Simulation summary

According to DFT (r2SCAN), MgZnS2 in Cm has an electron Frohlich coupling of 0.724, an electron polaron binding of 34 meV, an electron polaron mass of 0.27 m_e, a hole Frohlich coupling of 1.63, a hole polaron binding of 78 meV and a hole polaron mass of 1.6 m_e.
According to DFT (r2SCAN), monoclinic Ca₂RhVO₆ in P2₁/c, #14 has an elastic constant (C44) of 96.1 GPa, an elastic constant (C55) of 78.6 GPa, an elastic constant (C66) of 108 GPa, an elastic constant (C15) of -5.2 GPa, an elastic constant (C25) of -11.6 GPa and an elastic constant (C35) of 22.4 GPa.